Calculated properties

| Formula | Space group | System | Theory | Remark | Mean electron effective mass [m_e] |
|---|---|---|---|---|---|
| K2TlYF6 | R3 | - | DFT-r2SCAN | - | 1.30 |
| trigonal Ba1 Ga1 Np1 O6 | P312, #149 | - | DFT-r2SCAN | - | 39.00 |
| orthorhombic C₂HCl₅ | Pnma, #62 | +0.8% uniaxial strain along [001] | r2SCAN+D3(BJ) | - | 1.77 |
| monoclinic Cd1 Hg2 Mg1 S1 Se3 | Pm, #6 | - | DFT-PBEsol | doubtful: the gap is so narrow that the bands may be inverted | 0.04 |
| monoclinic As1 S2 | P2₁, #4 | - | r2SCAN+rVV10 | - | 0.66 |
| CuMgScTe3 | P21/m | - | r2SCAN+rVV10 | - | 0.50 |
| BaB2ZrS3O3 | P1 | - | N12 | - | 2.54 |
| orthorhombic Mg8 Se1 Te7 | Fmm2, #42 | -1.5% biaxial strain in the (100) plane | TASK | - | 0.36 |
| cubic Bi1 Cs1 K1 Rb1 | F4̄3m, #216 | - | LDA (VWN) | doubtful: the gap is so narrow that the bands may be inverted | 0.04 |
| monoclinic Ba2 Co1 O7 Si2 | C2/c, #15 | - | r2SCAN+U | - | 19.00 |
| C10H20I2Si2 | P-1 | - | r2SCAN+rVV10 | - | 9.90 |
| rhombohedral Ca1 La1 P1 Te1 | R3m, #160 | - | r2SCAN+rVV10 | - | 0.41 |